First-principles data

GeO, F_O in a sheet, 1 in every 16 substituted by DFT-r2SCAN (remark: doubtful: a label or description may not fit the structure that was computed) => mean distance from the doped site to its 3 nearest neighbours 2.392 Å